Calculated properties

Mobile electrons in GaAgBaF6 [P312, no. 149] was studied in HSE06 + SOC, where its thermoelectric power (TEP) at 300 K with doping of 1e+18 per cubic centimetre equals -421 μV/K, its thermoelectric power (TEP) at 300 K with doping of 1e+19 per cubic centimetre equals -229 μV/K and its thermoelectric power (TEP) at 300 K with doping of 1e+20 per cubic centimetre equals -77 μV/K.

Within OFR2, HfTe [P-6m2, no. 187] is found to have a density of states within about 0.2 eV of the Fermi energy of 0.121 states/eV per atom.

Within HSE, Ir2Ti3Zr3 [R32, no. 155] is found to have a formation enthalpy of -0.51 eV per atom.

Within r²SCAN, SrRu2Si2 [I4/mmm] is found to have a Ru–Si nearest-neighbor distance of 2.36 Å and a Sr–Ru nearest-neighbor distance of 3.31 Å.

Within GGA-PBEsol, SrTe3 [P4/mbm, no. 127] is found to have a lowest zone-center optical phonon frequency (negative if imaginary) of 11.17 cm^-1.

CoMoW [Fddd, no. 70] was studied in r²SCAN, where its W 5d orbital occupancy per atom equals 4.9, its centroid of the occupied W 5d PDOS (EF = 0) equals -2.80 eV, its Mo 4d orbital occupancy per atom equals 5.2, its centroid of the occupied Mo 4d PDOS (EF = 0) equals -2.66 eV, its Co 3d orbital occupancy per atom equals 7.8 and its centroid of the occupied Co 3d PDOS (EF = 0) equals -2.52 eV.

NbCrBa2O6 [Fm-3m, no. 225] was studied in r2SCAN+U, where its electron effective mass for density of states calculations equals 1.7 m_e, its conduction band effective density of states Nc at 300 K equals 5.7e+19 per cm³, its CB1–CB2 separation within the CBM spin channel equals 0.31 eV, its effective mass of a hole (m*h) equals 3.0 m_e, its hole density-of-states effective mass equals 4.1 m_e and its effective density of states at the valence band edge at 300 K equals 2.1e+20 per cm³.

Within r2SCAN+rVV10, Cs2LaCeS4 [P2/m] is found to have a hole mass along the b-axis of 26 m_e.